Computed values

At the SevenNet-0+D3(BJ) (machine-learned potential) level, C₄H₂N₂O₄ (space group P2₁/c) (remark: doubtful: it relaxed to a cell whose proportions differ from the given one's by over 8%; without LO-TO splitting) shows a highest Γ-point phonon frequency of 3106 1/cm.

At the DFT (PBEsol) level, NiMgAs (space group F-43m) (on the lattice of NiZnAs) shows an elastic stiffness coefficient c44 of 50.96 GPa, a largest atomic spin magnetic moment of 0.000 μ_B, a ν_H of 0.335, a polycrystalline longitudinal sound velocity of 5.838 km s⁻¹, an aggregate shear-wave velocity V_S of 2.910 km s⁻¹ and a θ_D from elastic constants of 397.2 K.

At the HSE06 hybrid DFT level, a Ni_Cu center in α-copper(I) tetrachloroaluminate (remark: further charges may be stable) shows a charge-state transition level (+/0) referenced to the VBM of 0.90 eV, a charge-state transition level (+/0) under the CBM of 3.59 eV, a charge-state transition level (0/−) referenced to the VBM of 3.90 eV and a charge-state transition level (0/−) under the CBM of 0.59 eV.

At the r2SCAN meta-GGA level, intermetallic Co₃Al (space group Fm-3m) shows an ε_1 at 633 nm of -18 and an ε″(633 nm) of 14.